InSb3STe2Se3 (Cm) was studied in PET-OMAD-S+D3(BJ) (machine-learned potential), where its volume of the conventional unit cell equals 510.4 Å³, its number of formula units Z equals 2 and its volume per atom equals 25.52 Å³.

La5N9Re2 (I4/mmm) was studied in r2SCAN meta-GGA, where its volume of the unit cell equals 472.0 Å³, its number of formula units Z equals 2 and its volume per atom equals 14.75 Å³.

AgMgPtZr (F-43m) was studied in r2SCAN meta-GGA, where its volume of the unit cell (16 atoms) equals 287.7 Å³.

Within HSE06 hybrid DFT, CaSnSiO5 (C2/c) is found to have a conventional cell volume (32 atoms) of 393.3 Å³.

Mo9Nb2Ti (Immm) was studied in r2SCAN meta-GGA, where its conventional cell volume equals 383.0 Å³ and its number of atoms in the cell equals 24.

Within DFT (PBEsol), Cd4SSe2Te (P4/mmm) is found to have a volume of the conventional unit cell of 183.4 Å³ and a number of formula units Z of 1.

InOF (P42/m) was studied in r2SCAN meta-GGA, where its cell volume (Z = 4) equals 160.9 Å³ and its volume per atom equals 13.41 Å³.

Within r2SCAN meta-GGA, Ag4Au4F32K5Tb (P4) is found to have a unit cell volume of 757.6 Å³, a number of formula units Z of 1 and a volume per atom of 16.47 Å³.

BF7S (I-42m) was studied in HSE06+D3, where its cell volume equals 1517 Å³, its number of formula units Z equals 8 and its volume per atom equals 21.07 Å³.

Within DFT (PBEsol), Ba2Ge (Fm-3m) is found to have a unit cell volume (12 atoms) of 484.7 Å³.

Within revPBE+D3(BJ), fcc Al is found to have a cell volume V of 61.92 Å³ and a number of atoms in the cell of 4.

CrO8RbV3 (Cm) was studied in r2SCAN+U, where its conventional cell volume equals 293.5 Å³ and its number of atoms in the cell equals 26.

Within DFT-LDA, CMn6N2 (P-31m) (remark: doubtful: it relaxed to a cell whose proportions differ from the given one's by over 8%) is found to have a unit-cell volume of 78.00 Å³ and a number of formula units Z of 1.

Within rigid-ion Morse (force field), alpha-quartz SiO2 (P3121) is found to have a conventional cell volume of 114.1 Å³ and a number of formula units Z of 3.

CdS4Yb2 thiospinel was studied in HSE06 hybrid DFT, where its unit-cell volume equals 1376 Å³ and its number of atoms in the cell equals 56.

Within r2SCAN meta-GGA, GaPd2SbTi2 (Pmm2) is found to have a unit-cell volume (6 atoms) of 111.4 Å³ and a volume per atom of 18.57 Å³.

MnO4Ta (C2/m) was studied in PET-OMat-S (machine-learned potential), where its unit cell volume (Z = 4) equals 319.2 Å³.

Within r2SCAN meta-GGA, Cu3GaY4 (Pmm2) is found to have a unit cell volume (8 atoms) of 177.4 Å³ and a volume per atom of 22.17 Å³.

IrK2O4Rb2 (C2/m) was studied in r2SCAN meta-GGA, where its unit cell volume (18 atoms) equals 359.3 Å³.

Within DFT (PBEsol), ClO3PbV (Pnma) is found to have a volume of the unit cell of 376.3 Å³ and a number of atoms in the cell of 24.

Within r2SCAN meta-GGA, Be3NbPt4 (P4/mmm) is found to have a unit cell volume of 100.0 Å³ and a number of formula units Z of 1.

Within DFT (PBEsol), AlO3Si (P-31m) is found to have a conventional cell volume (Z = 2) of 108.1 Å³.

CaCl2I (P-1) was studied in r2SCAN+rVV10, where its unit cell volume equals 273.9 Å³, its number of formula units Z equals 2 and its volume per atom equals 34.24 Å³.

Within r2SCAN meta-GGA, Au2CdSe4Si (I-42m) is found to have a cell volume of 405.1 Å³, a number of atoms in the cell of 16 and a volume per atom of 25.32 Å³.